{"formula": "BaBeUS₄", "sg": "P2₁/m", "xc": "r2SCAN", "nearest neighbours (Be–S) [Å]": 2.09, "nearest neighbours (U–S) [Å]": 2.67, "nearest neighbours (Ba–S) [Å]": 3.07}
{"formula": "perovskite InCrO₃", "xc": "r2SCAN+U", "mean spins with what they induce (Cr) [μB]": 3}
{"formula": "PbTi₃O₇", "sg": "P2₁/m", "case": "(101) surface plane, outermost layer O, subsurface Ti, from the bulk band edges", "xc": "HSE06", "surface ionization energy [eV]": 6.8}
{"formula": "FePt4", "sg": "I4/m", "xc": "r2SCAN with spin–orbit coupling", "magnetic anisotropy constant [MJ/m³]": 5.65, "magnetic anisotropy energy [meV per magnetic atom]": 2.6, "magnetic anisotropy field [T]": 19, "magnetic hardness parameter": 3.54, "bound on the energy product [kJ/m³]": 113, "spin magnetisation [T]": 0.75}
{"formula": "FePt₂Ni₈", "sg": "C2/m", "xc": "HISS", "remark": "doubtful: the cells may be in different spin or electronic states, so their differences needn't come from the stated change", "spin polarisation near the Fermi level [%]": -24.31, "largest spin moment on one atom [μB]": 3.534}
{"formula": "Zr₈CN₂", "sg": "C2/m", "case": "(001) surface plane", "xc": "r2SCAN", "adsorption energy of H by r2SCAN [eV]": -1.43}
{"formula": "Nb₈Hf", "sg": "I4/mmm", "xc": "GFN1-xTB (tight binding)", "elastic constant C44 [GPa]": 41.97, "Poisson's ratio (Hill average)": 0.327, "longitudinal speed of sound in a polycrystal [km/s]": 4.011, "transverse speed of sound in a polycrystal [km/s]": 2.035, "elastic Debye temperature [K]": 250.5}
{"formula": "C₁₂H₁₀O₂", "sg": "P1̄", "xc": "r2SCAN+rVV10", "electron density of states mass [m_e]": 4.6, "effective density of conduction states at 300 K [per cm³]": 2.5e+20, "distance to the next conduction band [eV]": 0.07, "hole mass [m_e]": 9.5, "hole density of states mass [m_e]": 8.8, "effective density of valence states at 300 K [per cm³]": 6.5e+20}